Simulation summary

PET-OMat-S (machine-learned potential) gives PtInSn (P4/mmm) a volume of the unit cell of 275.1 Å³ and a number of formula units Z of 4. r2SCAN+U gives Mn2Fe2OsF15 (C2/c, no. 15) a volume of the unit cell of 1050 Å³, a number of atoms in the cell of 80 and a volume per atom of 13.13 Å³. DFT (PBEsol) predicts that Mg6Tl3InGa6 (C2, no. 5) has a volume of the unit cell of 670.2 Å³ and a number of formula units Z of 2. r2SCANh gives LiScS2 (I4_1/amd, no. 141) a volume of the unit cell of 284.0 Å³ and a number of formula units Z of 4. PET-OMat-S (machine-learned potential) gives La3RuIn (P6_3/mmc, no. 194) a volume of the unit cell of 306.7 Å³ and a number of formula units Z of 2. PET-OMat-S (machine-learned potential) predicts that MnZn (Pm-3m, no. 221) (remark: not the ground state) has a volume of the unit cell (2 atoms) of 27.22 Å³ and a volume per atom of 13.61 Å³. r2SCAN meta-GGA gives B19 TiPt (Pmma) a volume of the unit cell of 61.80 Å³ and a number of formula units Z of 2. r2SCAN+SOC predicts that rocksalt yttrium monoselenide (Fm-3m, no. 225) has a volume of the unit cell of 191.1 Å³ and a number of atoms in the cell of 8. DFT (PBEsol) gives Zn4AsPN6 (Cm, no. 8) a volume of the unit cell of 261.5 Å³ and a number of atoms in the cell of 24. DFT (PBEsol) predicts that DyZnTl (P6_3/mmc, no. 194) has a volume of the unit cell (Z = 2) of 135.7 Å³. r2SCAN meta-GGA predicts that 6H-Ba3InIr2O9 has a volume of the unit cell (Z = 2) of 422.4 Å³. DFT (PBE) predicts that cubic Ba2BiTaO6 (Fm-3m, no. 225) has a volume of the unit cell of 656.0 Å³ and a number of formula units Z of 4. DFT (PBEsol) predicts that BeAg2SnTe3S (P1) has a volume of the unit cell (Z = 1) of 215.2 Å³ and a volume per atom of 26.89 Å³. SevenNet-0 (machine-learned potential) gives Al7P3As2Sb2 (R3m, no. 160) a volume of the unit cell (hexagonal axes, 42 atoms) of 1002 Å³. DFT (PBE) predicts that MoN (P63/mmc) has a volume of the unit cell of 80.70 Å³ and a number of atoms in the cell of 8. HSE06 hybrid DFT gives AgCuZnGeS4 (I-4, no. 82) a volume of the unit cell of 324.8 Å³ and a number of formula units Z of 2. r2SCAN+rVV10 gives NbO(SeO3)F (R3) a volume of the unit cell (hexagonal axes, Z = 9) of 1134 Å³. DFT (PBEsol) predicts that Rb3OI (Pm-3m, no. 221) has a volume of the unit cell (Z = 1) of 169.6 Å³ and a volume per atom of 33.92 Å³. r2SCAN meta-GGA gives Y4Ag2ZnGa (R-3m, no. 166) a volume of the unit cell (hexagonal axes) of 561.9 Å³, a number of atoms in the cell of 24 and a volume per atom of 23.41 Å³. DFT (PBEsol) predicts that Li2TaNbO6 (P4/mmm, no. 123) has a volume of the unit cell (10 atoms) of 121.2 Å³ and a volume per atom of 12.12 Å³. r2SCAN meta-GGA predicts that Ga8O11 (P2_1/m, no. 11) has a volume of the unit cell (Z = 2) of 415.7 Å³ and a volume per atom of 10.94 Å³. AM05 predicts that SrCuGe3 (I4mm, no. 107) has a volume of the unit cell (Z = 2) of 194.4 Å³. PBE+D3(BJ) predicts that HgClI (P-4m2) has a volume of the unit cell (6 atoms) of 203.4 Å³ and a volume per atom of 33.89 Å³. DFT (PBEsol) predicts that TiMoInC (P6_3mc, no. 186) has a volume of the unit cell (8 atoms) of 114.6 Å³ and a volume per atom of 14.33 Å³. r2SCAN meta-GGA predicts that MoO3 (P4/nmm) has a volume of the unit cell of 113.7 Å³ and a number of atoms in the cell of 8. SevenNet-l3i5 (machine-learned potential) predicts that Sc3S4 (C2/m) has a volume of the unit cell of 286.7 Å³ and a number of formula units Z of 2. DFT (PBEsol) gives CaMgSi2P4 (I-4, no. 82) a volume of the unit cell (16 atoms) of 328.5 Å³ and a volume per atom of 20.53 Å³. HSE06 hybrid DFT gives Cs2MgH4 (I4/mmm, no. 139) a volume of the unit cell of 277.1 Å³ and a number of atoms in the cell of 14. DFT (PBEsol) gives Rh3Sn4 (R-3m) a volume of the unit cell (hexagonal axes, Z = 3) of 415.4 Å³. PET-OMat-S (machine-learned potential) predicts that Au7Rh (Fm-3m) has a volume of the unit cell (32 atoms) of 556.7 Å³. r2SCAN meta-GGA predicts that Li4Sn3O8 (R-3m) has a volume of the unit cell (hexagonal axes, 45 atoms) of 510.3 Å³ and a volume per atom of 11.34 Å³. vdW-DF-cx gives Zr2TaTe6 (C2/m) a volume of the unit cell (18 atoms) of 499.5 Å³ and a volume per atom of 27.75 Å³.